Simulation summary

| Crystal | Space group | Case | Theory | Result |
|---|---|---|---|---|
| Ta2BeB6 | P6/mmm | no spin | DFT-r2SCAN | density 9.32 g/cm³; cohesive energy 6.74 eV/atom; states at Fermi level 0.15 per eV per atom |
| tetragonal Co3La4O10 | - | - | DFT-r2SCAN | density 7.21 g/cm³; energy above competing phases 32 meV/atom; cohesive energy 6.13 eV/atom; states at Fermi level 0.28 per eV per atom |